Simulation summary

According to PBE0, the Al–Si complex (AlZn–SiZn) in wurtzite zinc oxide has a complex binding energy (positive = bound) for Al_Zn (q = +1) + Si_Zn (q = +2) -> (Al_Zn–Si_Zn) (q = +3) of -1.16 eV.
At the r2SCAN level, V6Ru7 (R-3m) (uniaxially strained by +1.5% along [0001], zero transverse strain) shows a theoretical bandgap energy of 0.00 eV.
At the r2SCAN+rVV10 with HSE06 band edges level, an InSe/SnSe2 heterobilayer (remark: this method failed a lab check: barrier for holes) shows a valence band step from InSe to SnSe2 of -0.0159 eV.
According to r2SCAN, a Te-for-Zn substitution (TeZn) in chalcopyrite zinc tin arsenide (I-42d) (on 1 of 8 sublattice sites) (remark: doubtful) has a total spin magnetic moment of the cell of 0.370 Bohr magnetons and a highest spin magnetic moment among all atomic sites of 0.119 Bohr magnetons.
According to r2SCAN with HSE06 band edges, a native Zn interstitial (Zn_i) in silver zinc phosphate (AgZnPO4) (P2_1) (host decomposition products as atomic reservoirs) (remark: further charges may be stable) has a formation energy with the Fermi level at midgap of 2.49 eV.
At the r2SCAN+U level, Ba6ZnCo5Si6O24 (P1) shows an energy above the convex hull of 16 meV/atom and a density of 4.60 g/cm3.
According to r2SCAN, the (105) surface of Ti4Os5Al (P4/mmm) has a surface energy of 3.11 J m-2.
According to PBEsol + SOC, LaPt2Zn2 (I4/mmm) has a Δ_SC of 0.061 meV, a London magnetic penetration depth of 51 nm, a SC coherence length (ξ) of 1400 nm, an electronic specific heat coefficient γ including electron-phonon enhancement of 7.4 mJ/(K² mol of formula units), a spin-summed Fermi-level DOS of 0.42 per eV per atom and a plasma frequency of 4.7 eV.
According to r2SCAN, Zr6Co2Ga (Immm) has a ρλ along the worst axis of 37.7 ×10⁻¹⁶ Ω m².
At the r2SCAN level, La2MgGaN (P4/mmm) shows a bare conduction-electron plasma energy E_p of 2.25 eV, a minimum Drude plasma frequency over polarization directions of 2.09 eV, a first (lowest) plasmon energy of 10.03 eV, a localised surface plasmon Q factor (−ε_1/ε_2) for 633 nm light of 0.06, a total solar absorptance of an opaque surface of 49 % and a VLT (10 nm film) of 29 %.
According to HSE06, Zr2AuGa (Pmm2) (remark: doubtful: it includes the strain energy of another functional's geometry) has an enthalpy of formation of -0.52 eV per atom.
At the r2SCAN + SOC level, CuPtPS2 (Cmc2_1) (remark: The undoped crystal's own electrons and holes change the coefficient by 10 μV/K or more up to 10¹⁹ per cm³ at 300 K, up to 10¹⁹ at 600 K and up to 10²⁰ at 900 K, and the second set's often at heavier doping and lower temperature too. Those values, of which some even have their sign reversed, hang on the gap, and on giving electrons and holes the same relaxation time. r2SCAN usually makes a gap too narrow. HSE06 gives these bands a gap of 0.71 eV) shows an intrinsic S at 300 K of -51 μV K⁻¹, an intrinsic S at 600 K of -25 μV K⁻¹ and an intrinsic S at 900 K of -25 μV K⁻¹.
At the r2SCAN level, Fe13Co3 (P4/mmm) shows a N(E_F) of 0.45 per eV per atom.
At the PBEsol level, a Pb-for-Bi substitution (PbBi) in A15 Nb3Bi (on 1 of 8 sublattice sites) shows an energy of substitution of 0.33 eV.
At the r2SCAN level, CaAgBiF6 (P4_2nm) shows a conduction-band effective mass of 2.30 m_0.
According to r2SCAN, Zr4Zn2O(100) surface (C2/m) has a surface energy of 1.57 J m-2.
According to AM05, NiCu2Al3 (P4/mmm) has a near-Fermi-level density of states (DOS, window half-width ≈ 0.4 eV) of 0.228 states/eV per atom.
At the r2SCAN+U level, Bi3FeO6 (Cmc21) shows an effective mass of electrons along the crystallographic b axis of 1.6 m_0, an electron effective mass along c of 1.8 m_0 and an electron effective mass along the a axis of 1.9 m_0.
At the r2SCAN+U level, CrMoO4 (I41md) shows an energy above the convex hull of 0.0 meV/atom and a density of 5.53 g/cm3.
According to SevenNet-0 (machine-learned potential), Zr5Ni2Ag (P-4m2) has a lowest zone-center optical phonon frequency (negative if imaginary) of 48.17 cm^-1.
At the r2SCAN+rVV10 level, C26H24N2NiO2S4 (P-1) shows a 44 component of the elastic stiffness tensor in Voigt notation of 3.6 GPa, a 55 component of the elastic stiffness tensor in Voigt notation of 12.4 GPa, a 66 component of the elastic stiffness tensor in Voigt notation of 4.7 GPa, a 14 component of the elastic stiffness tensor in Voigt notation of 0.8 GPa, a 15 component of the elastic stiffness tensor in Voigt notation of -3.2 GPa and a 16 component of the elastic stiffness tensor in Voigt notation of 1.9 GPa.
According to r2SCAN, Na2Tm2B2TeO10 (P2_1/c) has a 46 component of the elastic stiffness tensor in Voigt notation of 3.2 GPa.
According to r2SCAN, Hf3Fe8Si (R3m) has a saturation magnetic polarisation J_s of 1.11 T and a spin polarization P at the Fermi energy of -1 %.
At the r2SCAN level, Y4RhSe3(010) surface (Cmmm) shows an adsorption energy of intact N2 (r²SCAN) of -1.09 eV.